Computed values

Task: estimate the HSE06+D3 result for the thallium cadmium tin telluride Tl$_{2}$CdSnTe$_{4}$ (I$\bar{4}$2m, no. 121).
Answer: cell volume (Z = 2) 489.4 Å³

Task: estimate the MACE-MPA-0 (machine-learned potential) result for the Ba-Rh-Zn compound Ba$_{2}$Rh$_{2}$Zn (R$\bar{3}$m, no. 166).
Answer: volume of the unit cell (hexagonal axes, Z = 3) 505.8 Å³

Task: estimate the DFT (r2SCAN) result for the Ca-Y-Sc compound CaY$_{2}$Sc (R3m, no. 160).
Answer: cell volume (hexagonal axes, Z = 3) 396.0 Å³

Q: What does r2SCAN+U give for the manganese platinum oxide MnPtO$_{4}$ (Fdd2, no. 43)?
A: The volume of the unit cell is 480.5 Å³ and the number of formula units Z is 8.

Task: estimate the SevenNet-l3i5 (machine-learned potential) result for Ag<sub>3</sub>F<sub>7</sub>Ru (No. 8).
Answer: unit cell volume (Z = 2) 343.2 Å³

Q: What does DFT (PBEsol) give for the Co-Pd-In compound Co$_{4}$Pd$_{5}$In (P4/mmm, no. 123)?
A: The unit cell volume is 135.9 Å³, the number of formula units Z is 1 and the volume per atom is 13.59 Å³.

Q: What does PET-OMAD-S (machine-learned potential) give for Al3PN2 (Cmc21)?
A: The unit cell volume (24 atoms) is 312.1 Å³.

Q: What does hybrid DFT (HSE06) give for the Ca-Cu-Au compound Ca$_{2}$CuAu (Cmmm, no. 65)?
A: The conventional cell volume is 191.3 Å³ and the number of formula units Z is 2.

Task: estimate the DFT (r2SCAN) result for Mg2SbN3 (C2/c).
Answer: conventional cell volume 303.8 Å³ and number of atoms in the cell 24

Task: estimate the DFT (r2SCAN) result for Ba$_{6}$SSe$_{3}$Te$_{2}$ (C2/m, no. 12).
Answer: unit-cell volume 923.9 Å³ and number of atoms in the cell 24

Task: estimate the DFT (r2SCAN) result for the lithium rhodium aluminum silicide LiRhAlSi (F$\bar{4}$3m, no. 216).
Answer: volume of the unit cell (16 atoms) 203.7 Å³

Q: What does DFT (r2SCAN) give for Si$_{3}$Ge$_{2}$Sn (Cm, no. 8)?
A: The unit cell volume (12 atoms) is 277.3 Å³.

Task: estimate the DFT (PBEsol) result for the magnesium zirconium antimonide Mg$_{5}$Zr$_{2}$Sb$_{4}$ (P$\bar{4}$m2, no. 115).
Answer: volume of the conventional unit cell 265.6 Å³ and number of atoms in the cell 11

Task: estimate the DFT (r2SCAN) result for the Li-Ag-Ga compound Li$_{3}$AgGa (P2$_{1}$/m, no. 11).
Answer: unit-cell volume (10 atoms) 156.6 Å³

Q: What does MACE-MPA-0 (machine-learned potential) give for SrSiN$_{2}$ (Cmce, no. 64)?
A: The unit-cell volume (Z = 8) is 451.6 Å³.

Task: estimate the DFT (PBEsol) result for vanadium diantimonide (VSb$_{2}$) (I4/mcm, no. 140).
Answer: unit-cell volume (12 atoms) 234.0 Å³

Task: estimate the DFT (PBEsol) result for the yttrium niobium germanide YNbGe (I4/mmm, no. 139).
Answer: conventional cell volume (Z = 4) 245.0 Å³ and volume per atom 20.41 Å³

Q: What does DFT (r2SCAN) give for the Mn-Fe-Co compound Mn$_{2}$FeCo (P4mm, no. 99)?
A: The unit-cell volume (8 atoms) is 98.56 Å³.

Q: What does PET-MAD-S 1.6 (machine-learned potential) give for the Sc-Cu-Au compound Sc$_{4}$Cu$_{3}$Au (Im$\bar{3}$m, no. 229)?
A: The conventional cell volume is 284.3 Å³, the number of atoms in the cell is 16 and the volume per atom is 17.77 Å³.

Task: estimate the RPBE result for WMoN (P2/m).
Answer: cell volume V (6 atoms) 73.86 Å³

Task: estimate the hybrid DFT (HSE06) result for the magnesium molybdenum oxide Mg$_{3}$MoO$_{6}$ (R3, no. 146).
Answer: unit cell volume (hexagonal axes) 313.2 Å³ and number of formula units Z 3

Task: estimate the DFT (r2SCAN) result for the Cs-Li-In-Sn compound CsLi$_{2}$In$_{2}$Sn$_{2}$ (R$\bar{3}$m, no. 166).
Answer: unit cell volume (hexagonal axes) 625.4 Å³ and number of formula units Z 3

Task: estimate the DFT (r2SCAN) result for the chromium vanadium telluride CrV$_{2}$Te$_{4}$ (Cm, no. 8).
Answer: unit-cell volume (14 atoms) 347.3 Å³ and volume per atom 24.81 Å³

Q: What does SevenNet-l3i5 (machine-learned potential) give for the tungsten cobalt silicide WCoSi$_{4}$ (P4/mmm, no. 123)?
A: The unit cell volume (6 atoms) is 87.03 Å³.

Task: estimate the r2SCAN+rVV10 result for the sodium zirconium telluride NaZr$_{2}$Te$_{6}$ (Pmm2, no. 25).
Answer: cell volume 273.2 Å³ and number of formula units Z 1

Task: estimate the DFT (PBEsol) result for the barium strontium indium oxide Ba$_{2}$SrIn$_{2}$O$_{6}$ (C2/m, no. 12).
Answer: volume of the conventional unit cell (22 atoms) 410.0 Å³

Task: estimate the DFT (r2SCAN) result for LiCdAl3P4 (P-43m).
Answer: unit cell volume (Z = 1) 180.0 Å³

Task: estimate the DFT (r2SCAN) result for the barium silver scandium oxide Ba$_{2}$AgScO$_{4}$ (P4/mmm, no. 123).
Answer: unit cell volume (8 atoms) 142.8 Å³

Q: What does r2SCAN+U give for FeTiO(PO$_{4}$) (C2/m, no. 12)?
A: The volume of the conventional unit cell is 372.8 Å³ and the number of atoms in the cell is 32.

Q: What does DFT (PBE) give for Cs4BaMnTe4 (I-4)?
A: The unit-cell volume is 989.4 Å³ and the number of atoms in the cell is 20.

Task: estimate the non-SCC DFTB (tight binding) result for β-cristobalite SiO2 (I-42d).
Answer: volume of the conventional unit cell (12 atoms) 168.9 Å³

Task: estimate the DFT (PBEsol) result for the sodium zinc tin oxide Na$_{2}$ZnSnO$_{4}$ (C2/m, no. 12).
Answer: volume of the conventional unit cell 182.9 Å³ and number of atoms in the cell 16